Calculated properties

NaCa2GdTe4 (space group I4/mmm) / r2SCAN+rVV10 / crystal density 5.08 g/cm3 / signed distance to the hull of all other phases (positive above) 18 meV per atom / E_coh 4.20 eV/atom
ZnAl3ZrN5 (space group P3m1) / r2SCAN / magnetic moment per atom 0.0 μB/atom